Computed values

| formula | symmetry | method | compression modulus [GPa] |
|---|---|---|---|
| Hf2N | Pnnm | r2SCAN | 200 |
| MgZr4C3 | R-3m | r2SCAN | 124 |